Simulation summary

Compound & Symmetry & Method & Remark & Net magnetic moment [μB/formula unit] \\
\hline
orthorhombic CrTmB₄ & Pbam, orthorhombic & r2SCAN meta-GGA & 4f moments left out & 0.00 \\
KSr2Ni2O6 & P-1 & r2SCAN+U & - & 1.00 \\
trigonal MnNi₂S₃ & P-3m1, trigonal & r2SCAN meta-GGA & - & 0.00 \\
tetragonal bismuth copper oxyselenide & P4/nmm, tetragonal & HSE06 hybrid DFT & - & 0.00 \\
NaCuF3 & Pnma & SOGGA & - & 0.00 \\
orthorhombic HfCuCsTe₃ & Cmcm, orthorhombic & DFT (PBE) & - & 0.00 \\
orthorhombic LaLiGe₂ & Pnma, orthorhombic & r2SCAN meta-GGA & - & 0.00 \\
monoclinic Ti₅HfN₅ & C2/m, monoclinic & DFT-LDA & - & 0.00 \\
triclinic Ti₂CaC₁₄S₄ & P-1, triclinic & r2SCAN meta-GGA & the magnetic order is undecided & 0.00 \\
rhombohedral Gd₄Rb₃CsSe₈ & R-3m, rhombohedral & HSE06 hybrid DFT & another spin order may be lower & 28.0 \\
orthorhombic Ga₂PdEr & Cmcm, orthorhombic & r2SCAN meta-GGA & 4f moments left out & 0.00 \\
CsLa2Br5 & I4/mcm & r2SCAN+rVV10 & - & 0.00 \\
hexagonal Pd₅Mn & P-62m, hexagonal & r2SCAN meta-GGA & the magnetic order is undecided & 5.60 \\
Gd4Ir6RhGe6 & Im-3m & PBE+U & another spin order may be lower & 28.54 \\
cubic iron monohydride & F-43m, cubic & r2SCAN meta-GGA & - & 2.6 \\
monoclinic Mo₂SnO₈ & P2/c, monoclinic & HSE06 hybrid DFT & - & 0.00 \\